First-principles data

[GGA-PBE] KAuSeO6 (P312): unit-cell volume (Z = 1) = 138.6 Å³
[GGA-PBEsol] Hf3Ti2C (P6_3/mmc, hexagonal): unit cell volume (Z = 2) = 205.8 Å³